Computed values

C10H23NO4 [P-1]
functional: r²SCAN+rVV10
2p orbital population per N atom (occupied states): 2.4
barycentre of the filled part of the N 2p band referenced to the valence band edge Ev: -6.07 eV

normal spinel MgAl₂O₄, v_Mg center
functional: HSE06
ZPL of the conduction-band-to-defect transition (initial charge state -1): 5.27 eV
Franck-Condon shift dFC for capture of an electron by a center of charge -1: 1.32 eV
average phonon energy for electron capture in charge state -1: 79 meV
lower limit on the Huang–Rhys factor for electron capture by a center of charge -1: 16.6
classical energy barrier to non-radiative electron capture by the defect in charge state -1: 2.96 eV
luminescence band maximum for radiative capture of an electron by the defect with charge -1: 3.95 eV

Hf₂ZrZn₃ [P4/mmm]
functional: r2SCAN
ρλ along the worst axis: 48.2 ×10⁻¹⁶ Ω m²

CdPdPt₂O₆ [Cmmm]
functional: r2SCAN
elastic constant C44: 37.0 GPa
elastic constant C55: 55.5 GPa
elastic constant C66: 104 GPa